Within EAM (force field), triclinic Fe-Co-Pt-Ni compound Fe2Co3Pt3Ni4 (space group No. 2) is found to have a unit-cell volume of 139.9 Å³ and a number of formula units Z of 1.
cubic Ba-Ag compound BaAg5 (space group No. 216) was studied in PBEsol, where its unit-cell volume (24 atoms) equals 502.3 Å³.
Within HSE06, Zr2CSn (space group R-3m) is found to have a unit-cell volume (hexagonal axes, 12 atoms) of 216.5 Å³.
Within PBE, L10 AuPd (space group No. 123) is found to have a unit-cell volume of 33.10 Å³, a number of atoms in the cell of 2 and a volume per atom of 16.55 Å³.
Within rVV10, orthorhombic AtO2V (space group No. 63) is found to have a unit-cell volume (Z = 4) of 326.1 Å³.
Within r2SCAN+rVV10, monoclinic Cl8O5Re3 (space group No. 5) is found to have a unit-cell volume of 651.8 Å³ and a number of formula units Z of 2.
Within r²SCAN, ScTi2AuN (space group P4/mmm) is found to have a unit-cell volume of 74.15 Å³, a number of atoms in the cell of 5 and a volume per atom of 14.83 Å³.
Within r²SCAN, orthorhombic CaO7PbSb2 (space group No. 74) is found to have a unit-cell volume (Z = 4) of 583.9 Å³.
Within r²SCAN, RbAgHgTe2 (space group I-4m2) is found to have a unit-cell volume of 327.9 Å³, a number of atoms in the cell of 10 and a volume per atom of 32.79 Å³.
orthorhombic SrV6O11 (strontium vanadium oxide) (space group No. 63) was studied in r2SCAN+U, where its unit-cell volume equals 763.9 Å³, its number of formula units Z equals 4 and its volume per atom equals 10.61 Å³.
orthorhombic Mn-Ir compound MnIr (space group No. 51) was studied in HSE06 (remark: not the ground state; doubtful), where its unit-cell volume (Z = 2) equals 48.44 Å³.
orthorhombic F3IK2Pd (space group No. 38) was studied in r²SCAN, where its unit-cell volume (Z = 2) equals 300.0 Å³.
monoclinic Sr4Ta3VO12 (strontium tantalum vanadium oxide) (space group No. 12) was studied in r²SCAN, where its unit-cell volume equals 514.8 Å³ and its number of formula units Z equals 2.
Within PBEsol, cubic O3PbTi is found to have a unit-cell volume of 60.39 Å³ and a number of atoms in the cell of 5.
Within PBE, La3NbO7 (space group Cmmm) is found to have a unit-cell volume of 343.2 Å³ and a number of atoms in the cell of 22.
Within r²SCAN, inverse perovskite InNSc3 is found to have a unit-cell volume (5 atoms) of 88.40 Å³.
triclinic In-Ga-Bi compound In5Ga2Bi4 (space group No. 2) was studied in r2SCAN+rVV10, where its unit-cell volume (Z = 1) equals 311.7 Å³ and its volume per atom equals 28.34 Å³.
Within LDA, rock-salt NTi (space group No. 225) is found to have a unit-cell volume (8 atoms) of 73.15 Å³ and a volume per atom of 9.144 Å³.
monoclinic CaPdCl5 (calcium palladium chloride) (space group No. 15) was studied in r²SCAN, where its unit-cell volume (Z = 4) equals 717.5 Å³.
Within r2SCAN+rVV10, BiRu2O6 (space group P-31m) is found to have a unit-cell volume of 113.7 Å³, a number of formula units Z of 1 and a volume per atom of 12.63 Å³.
wurtzite CdS was studied in PBEsol, where its unit-cell volume (Z = 2) equals 99.29 Å³.
Within r2SCAN+rVV10, orthorhombic K3Na2P3Si (space group No. 64) is found to have a unit-cell volume of 1819 Å³ and a number of atoms in the cell of 72.
orthorhombic MgFe6Ge6 (magnesium iron germanide) (space group No. 71) was studied in r²SCAN, where its unit-cell volume equals 360.4 Å³ and its number of formula units Z equals 2.
Within MACE-MPA-0+D3(BJ) (machine-learned potential), monoclinic CdSn5O6 (cadmium tin oxide) (space group No. 8) is found to have a unit-cell volume of 432.3 Å³ and a number of atoms in the cell of 24.